| Crystal | Space group | System | Functional | Remark | Result |
|---|---|---|---|---|---|
| Ni3Te4 | No. 12 | - | r2SCAN | - | nearest neighbours (Ni–Te) 2.58 Å |
| Ca6N2Si5 | No. 59 | - | r2SCAN | - | volume 21.0 Å³/atom |
| O7Ti2Y2 | No. 12 | - | r2SCAN | - | bulk over shear modulus 3.37; longitudinal sound speed 6.72 km/s; transverse sound speed 3.10 km/s; mean sound speed 3.49 km/s; Debye temperature 424 K; minimum lattice thermal conductivity 1.2 W/(m K) |
| BrOSm | No. 129 | - | r2SCAN+rVV10 | 4f levels left out | exfoliation energy 19.8 meV/Å²; exfoliation energy 51 meV/atom; layer ionisation energy 7.50 eV; layer electron affinity 2.19 eV |
| PdPtScY | No. 216 | - | MACE-MPA-0 (machine-learned potential) | - | shear modulus (Hill average) 21.87 GPa; Young's modulus (Hill average) 61.31 GPa; elastic constant C11 146.0 GPa; elastic constant C12 83.29 GPa; elastic constant C44 17.13 GPa; Poisson's ratio (Hill average) 0.402 |
| As4BeCdSn2 | No. 82 | Li substitutional on Cd | HSE06 | - | transition level above valence band (0/-1) 0.02 eV; transition level below conduction band (0/-1) 0.81 eV |
| AuBi2CuMg2 | No. 6 | - | r2SCAN | - | states at the Fermi level 0.15 per eV per atom |
| KNi2Te3 | No. 164 | - | r2SCAN+rVV10 | - | field gradient Vzz (K) -0.84 ×10²¹ V/m²; field gradient's asymmetry (K) 0.00; quadrupole coupling size (K) 1.23 MHz; highest NQR line (K) 0.613 MHz; field gradient Vzz (Te) -11.8 ×10²¹ V/m²; field gradient's asymmetry (Te) 0.53 |
| FeNi6Pt5 | No. 71 | - | r2SCAN | - | magnetisation 0.76 T; spin polarisation at Fermi level -64 % |
| Ni8SbAs2 | C2/m | - | r2SCAN | - | reflectance (450 nm) 45 %; reflectance (550 nm) 54 %; reflectance (633 nm) 57 %; reflectance (650 nm) 58 % |
| FeRuSi2Y2 | No. 115 | Pb substitutional on Si, 1 out of 8 | HSE06 | - | density of states within about 0.4 eV of the Fermi level 0.475 states/eV per atom |
| CuGa4InO8 | No. 216 | neutral O vacancy defect (next to 1 Cu and 3 Ga), 28-atom supercell | r2SCAN | - | mean outward shift of the defect site's first shell of neighbours -0.236 Å; largest shift of a host atom 0.774 Å |